{"formula": "AlTe", "sg": "P-3m1", "xc": "r2SCAN+rVV10", "IE (monolayer) [eV]": 5.54, "electron affinity EEA of the free-standing monolayer [eV]": 3.16, "monolayer thickness excluding van der Waals radii [Å]": 5.06, "strain ε of the layer when freed from the bulk [%]": -0.2, "bulk layer spacing d [Å]": 8.63, "d_min (interlayer, atom to atom) [Å]": 4.29}